According to r2SCAN+rVV10, AsBaBiNi [P4/nmm] has a n(Ba 5p) per atom summed over filled states of 6.0, a normalized first moment of the occupied Ba 5p projected density of states about E<sub>F</sub> of -13.68 eV, a n(Ni 3d) per atom summed over filled states of 8.9, a normalized first moment of the occupied Ni 3d projected density of states about E<sub>F</sub> of -1.89 eV, a n(Bi 6s) per atom summed over filled states of 1.8 and a normalized first moment of the occupied Bi 6s projected density of states about E<sub>F</sub> of -10.65 eV.

At the r2SCAN level, CK<sub>5</sub>O<sub>3</sub>Se<sub>3</sub>Tl [P-1] shows a n(C 2p) per atom summed over filled states of 1.4, an occupied C 2p band center relative to the valence band maximum of -6.28 eV, a n(O 2p) per atom summed over filled states of 4.9, an occupied O 2p band center relative to the valence band maximum of -3.41 eV, a n(Se 4p) per atom summed over filled states of 4.9 and an occupied Se 4p band center relative to the valence band maximum of -0.90 eV.

According to r2SCAN, Au8ZnAl2 [P-1] has a n(Au 5d) per atom summed over filled states of 9.7, a normalized first moment of the occupied Au 5d projected density of states about E<sub>F</sub> of -4.92 eV, a n(Zn 3d) per atom summed over filled states of 10, a normalized first moment of the occupied Zn 3d projected density of states about E<sub>F</sub> of -7.67 eV, a n(Al 3p) per atom summed over filled states of 2.6 and a normalized first moment of the occupied Al 3p projected density of states about E<sub>F</sub> of -4.37 eV.

At the r2SCAN+U+rVV10 level, Fe(HF2)F2 [C2/c] shows a n(Fe 3d) per atom summed over filled states of 5.5, an occupied Fe 3d band center relative to the valence band maximum of -5.00 eV, a n(H 1s) per atom summed over filled states of 0.3, an occupied H 1s band center relative to the valence band maximum of -6.65 eV, a n(F 2p) per atom summed over filled states of 5.6 and an occupied F 2p band center relative to the valence band maximum of -2.28 eV.